DFT results

Q: What does r2SCAN with HSE06 band edges give for lead in contact with aluminum nitride (0001) (remark: this method failed its lab check)?
A: The n-SBH is 1.95 eV and the p-SBH is 3.65 eV.

Task: estimate the r2SCAN+U+rVV10 shifted to the HSE06 gap result for Ce1 Cl8 Fe2 [C2/m, no. 12].
Answer: refractive index in the long-wavelength limit 2.54, electronic contribution to the dielectric constant 6.46, n at 589 nm 1.91, birefringence in the long-wavelength limit 1.488, birefringence at 589 nm 0.137 and threshold energy for direct absorption of 1 per micrometer 0.50 eV

Task: estimate the r2SCAN result for O7 Sn2 Sr3 [I4/mmm, no. 139] (remark: without LO-TO splitting).
Answer: highest Γ-point phonon frequency 730 cm^-1

Task: estimate the r2SCAN+rVV10 result for S3 Te4 Y8 Zn1 [R-3m, no. 166] (remark: metallic, and in good metals electrons carry most of the heat).
Answer: B/G 1.81, longitudinal speed of sound 4.76 km/s, sound velocity vT (shear mode) 2.69 km/s, Debye-averaged speed of sound 2.99 km/s, ΘD 303 K and minimum lattice thermal conductivity 0.65 W/mK